Computed values

We ran r²SCAN on La3AgAu3 [Imm2] and found that its CIE L* is 78, its a* (CIELAB colour) is 4, its b* (CIELAB color) is 8 and its C* is 8.
When Zr2NiAu3Al2 [P3m1] is calculated with r²SCAN, the CIE L* is 75, the a* (CIELAB colour) is -2, the b* (CIELAB color) is -2 and the C* is 2.
We ran r²SCAN on In2MgSn2 [#127] and found that its CIE L* is 91, its a* (CIELAB colour) is 0.00, its b* (CIELAB color) is -1 and its C* is 1.
When AuNiSi2 [#164] is calculated with r²SCAN, the CIE L* is 80, the a* (CIELAB colour) is 2, the b* (CIELAB color) is 10 and the C* is 10.
We ran r²SCAN on Ca3Ni3Zn8 [#71] and found that its CIE L* is 84, its a* (CIELAB colour) is 1, its b* (CIELAB color) is 3 and its C* is 3.
When MgPt2Sc3 [#123] is calculated with r²SCAN, the CIE L* is 76, the a* (CIELAB colour) is 0.00, the b* (CIELAB color) is 14 and the C* is 14.
When Ba2Bi3P2Sr5 [#139] is calculated with r2SCAN+rVV10, the CIE L* is 65, the a* (CIELAB colour) is -3, the b* (CIELAB color) is -4 and the C* is 5.
When AgCaMg [#189] is calculated with r²SCAN, the CIE L* is 90, the a* (CIELAB colour) is 3, the b* (CIELAB color) is 4 and the C* is 5.
We ran r²SCAN on RuSc3Te2Zr3 [#189] and found that its CIE L* is 74, its a* (CIELAB colour) is 3, its b* (CIELAB color) is 5 and its C* is 6.
We ran r²SCAN on Al2ZnZr2 [#12] and found that its CIE L* is 74, its a* (CIELAB colour) is 2, its b* (CIELAB color) is 4 and its C* is 4.
When CoNiGa2 [P4/mmm] is calculated with r²SCAN, the CIE L* is 73, the a* (CIELAB colour) is 1, the b* (CIELAB color) is 1 and the C* is 2.
When BaPdCuGa2 [P4/nmm] is calculated with r²SCAN, the CIE L* is 84, the a* (CIELAB colour) is 3, the b* (CIELAB color) is 8 and the C* is 9.
We ran r²SCAN on Y3Zn2 [P4/mmm] and found that its CIE L* is 75, its a* (CIELAB colour) is 0.00, its b* (CIELAB color) is -1 and its C* is 1.
We ran r²SCAN on Tm2Au2In [P4/mbm] and found that its CIE L* is 80, its a* (CIELAB colour) is 10, its b* (CIELAB color) is 12 and its C* is 15.
We ran r²SCAN on MgRuIn2 [Cmcm] and found that its CIE L* is 75, its a* (CIELAB colour) is 7, its b* (CIELAB color) is 4 and its C* is 7.
When Gd2Ge2Mg [#127] is calculated with r²SCAN, the CIE L* is 74, the a* (CIELAB colour) is -1, the b* (CIELAB color) is 2 and the C* is 2.
When Bi3Ca5O12 [#189] is calculated with r²SCAN, the CIE L* is 42, the a* (CIELAB colour) is 1, the b* (CIELAB color) is -12 and the C* is 12.
We ran r²SCAN on ScZn3 [#63] and found that its CIE L* is 81, its a* (CIELAB colour) is -1, its b* (CIELAB color) is 4 and its C* is 4.
We ran r²SCAN on Ga2InIr3 [#123] and found that its CIE L* is 74, its a* (CIELAB colour) is 0.00, its b* (CIELAB color) is 6 and its C* is 6.
When Ag2Ba3Sb4Zn2 [#164] is calculated with r2SCAN+rVV10, the CIE L* is 74, the a* (CIELAB colour) is 1, the b* (CIELAB color) is 3 and the C* is 4.
When Co4LaNaP4 [#123] is calculated with r²SCAN, the CIE L* is 75, the a* (CIELAB colour) is -2, the b* (CIELAB color) is 4 and the C* is 4.
When Ca2Ni3RuSi4 [#115] is calculated with r²SCAN, the CIE L* is 80, the a* (CIELAB colour) is 1, the b* (CIELAB color) is 8 and the C* is 8.
We ran r²SCAN on Mg5Ni9P7 [#174] and found that its CIE L* is 70, its a* (CIELAB colour) is 4, its b* (CIELAB color) is 4 and its C* is 6.
When GeLa2Te [#166] is calculated with r2SCAN+rVV10, the CIE L* is 64, the a* (CIELAB colour) is -2, the b* (CIELAB color) is -5 and the C* is 5.